Computed values

CeAgPb in P63mc; HSE12s (remark: other calculations of this phase find no net moment); total spin moment per formula unit: 1.03 μB
L12 Fe3Ni in Pm-3m; rVV10; total spin moment per formula unit: 5.91 μB
niobium disilicide in Cmcm; DFT (r2SCAN); total spin moment per formula unit: 0.00 μB
Ti7Cu3Al4 in P4mm; DFT-PBE; total spin moment per formula unit: 0.24 μB
Y2MnNi4As3 in P-4m2; hybrid DFT (HSE06) (remark: another spin order may be lower); total spin moment per formula unit: 4.62 μB
K2VF4 in I4/mmm; r2SCAN+U; total spin moment per formula unit: 0.00 μB
RbMgZr2F11 in Cm; DFT (r2SCAN); total spin moment per formula unit: 0.00 μB
PbBiFeTiO6 in Imm2; DFT (r2SCAN) (remark: other calculations of this phase find no net moment); total spin moment per formula unit: 5.0 μB
LuIr3 in Pm-3m; DFT (r2SCAN); total spin moment per formula unit: 0.00 μB
Cr2IrSe5 in C2/c; r2SCAN+rVV10; total spin moment per formula unit: 5.01 μB
Cu2ZnSiSe2S2 in C2; DFT (r2SCAN); total spin moment per formula unit: 0.00 μB
Li2TlVO4 in P2/c; DFT (r2SCAN); total spin moment per formula unit: 0.00 μB
NbPd3Te3 in P63/mcm; r2SCAN+rVV10; total spin moment per formula unit: 0.00 μB
Rb4Mn3Br12 in C2/m; r2SCAN+U+rVV10 (remark: the magnetic order is undecided); total spin moment per formula unit: 3.00 μB
Hf5Re2 in P63/mmc; DFT (r2SCAN); total spin moment per formula unit: 0.00 μB
lead fluoride in P-3m1; r2SCAN+rVV10; total spin moment per formula unit: 0.00 μB
MnAs2 in Pnnm; DFT (r2SCAN) (remark: other calculations of this phase find no net moment); total spin moment per formula unit: 1.00 μB
RbLi2Bi in Pmmn; r2SCAN+rVV10; total spin moment per formula unit: 0.00 μB
MnOs2B2 in P-3m1; DFT (r2SCAN); total spin moment per formula unit: 0.00 μB
MnFeCo20Pd2 in Amm2; DFT-PBEsol (remark: doubtful: the cells may be in different spin or electronic states, so their differences needn't come from the stated change; another spin order may be lower); total spin moment per formula unit: 36.7 μB
Rh4Co5 in I4/mmm; DFT (r2SCAN); total spin moment per formula unit: 13.62 μB
CrMn4Co10Si5 in R-3m; DFT (r2SCAN); total spin moment per formula unit: 24.0 μB
Mg2Zr2(TeO6)(BO3)2 in R3; DFT (r2SCAN); total spin moment per formula unit: 0.00 μB
TiSb3C8N8H20F24 in P1; r2SCAN+rVV10 (remark: the magnetic order is undecided); total spin moment per formula unit: 1.00 μB